| Compound | Space group | Theory | Constant-volume heat capacity CV at 298 K (MLIP, harmonic approximation) [J/(mol K)] |
|---|---|---|---|
| Rh2Al2Bi | P-3m1 | PET-MAD, harmonic, at constant volume, on a structure that the potential relaxed and DFT didn't | 114.0 |